According to PBEsol, lead cadmium tin selenide (Pb2Cd2SnSe5) (R-3m, #166) (R-3m order with 25% unlike pairs) has an E_rel (reference: R-3m ordering, 0% unlike pairs) of -3.846 meV per atom.